According to GGA-PBEsol, orthorhombic CoSi (space group Pnma) ((001) biaxial strain, ε = +1.2%) has a density of states N(E) averaged over approximately E_F ± 0.2 eV of 0.668 states/eV per atom, an energy relative to the unstrained structure of 3.609 meV atom⁻¹ and an average in-plane stress (tensile positive) of 4.033 GPa. At the r²SCAN with HSE06 band edges level, the V_Li defect in tetragonal NaLi3SiO4 (space group I4_1/a) (16f (0.0, 0.39, 0.32), growth conditions giving the lowest defect formation energy) (remark: further charges may be stable) shows an E_f(q = 0, E_F = E_VBM) of 1.60 eV and an E_f(q = -1, E_F = E_VBM) of 3.53 eV. According to r²SCAN with HSE06 band edges, the C_i defect in zircon-type HfSiO4 (at the defect's most favorable μ limit) (remark: further charges may be stable) has an E_form (E_F at midgap) of 6.99 eV. According to r²SCAN+U, cubic Y3Al3Cr2O12 (space group Ia-3d) has a heat of formation of -3.41 eV atom⁻¹.